First-principles data

RhNi7Co4 (P-1, triclinic) by DFT-r2SCAN => states at the Fermi level 0.88 per eV per atom
Sr2NaIO6 (P21/c, monoclinic) by DFT-r2SCAN => elastic constant (C44) 53.4 GPa, elastic constant (C55) 50.1 GPa, elastic constant (C66) 49.3 GPa, elastic constant (C15) -1.0 GPa, elastic constant (C25) 7.5 GPa, elastic constant (C35) -7.7 GPa
Pb3SiGe4 (R3m, rhombohedral), using the Sn3SiGe4 cell parameters by optB88-vdW => calculated band gap 0.0 eV
MgZnSe2 (R3m), Al on Mg's site by r2SCAN+rVV10 with HSE06 band edges => transition level above valence band (+1/0) 2.73 eV, transition level below conduction band (+1/0) 0.04 eV